{"compound": "hexagonal Zr (10-10)/tetragonal Ba4As2O (001) interface", "method": "r2SCAN+rVV10", "shortest nearest-neighbour distance across the interface [Å]": 2.75, "interface dipole potential [eV]": 1.57}
{"compound": "L12 Ni3Pt", "method": "WC", "DOS within ~0.2 eV of E_F [states/eV per atom]": 1.611, "mean Fermi speed [10⁵ m/s]": 2.576, "spin polarization near E_F [%]": -60.80, "largest local magnetic moment (spin contribution) [μB]": 0.707, "MCA energy (positive for easy-axis anisotropy) [meV/atom]": 0.000, "MAE per unit volume (positive for easy-axis anisotropy) [MJ/m³]": 0.000}
{"compound": "W3MoSe4S4", "space_group": "P-6m2", "system": "(0001) surface, ending in S over W, S, Se and Mo, from the bulk band edges", "method": "r2SCAN+rVV10", "surface ionization potential [eV]": 5.23}
{"compound": "orthorhombic Pd6Ni2Te", "space_group": "Cmmm", "system": "double counting: fixed, bands: r2scan, kelvin: 600", "method": "r2SCAN+DMFT at 600 K with a fixed double counting", "spectral weight on magnetic ions normalised to the total at the poorer edge of the DMFT energy gap, assigned 0 if there is no gap or a broad band sets it [%]": 0.00}
{"compound": "hexagonal NbN (10-10) on top of tetragonal Ba3In2O6 (001)", "method": "r2SCAN+rVV10 with HSE06 band edges", "remark": "this method failed a lab check: a barrier's change between two metals on one substrate", "n-type SBH [eV]": -0.351, "p-type SBH [eV]": 2.47}
{"compound": "CuZnP2O7", "space_group": "P21/c", "method": "r2SCAN+U", "absolute value of the nuclear quadrupole coupling constant of zinc [MHz]": 14.0, "highest nuclear quadrupole resonance frequency of zinc [MHz]": 4.15}
{"compound": "orthorhombic Rh4MgSr2As3", "space_group": "C222", "system": "Sn(As) (4-fold site), substitution level 1/9", "method": "SOGGA", "remark": "doubtful: it includes the strain energy of another functional's geometry", "substitution energy E_sub [eV]": -0.06}
{"compound": "triclinic C10H10FNO3S", "space_group": "P-1", "method": "r2SCAN+rVV10", "average volume per atom [Å^3/atom]": 9.8}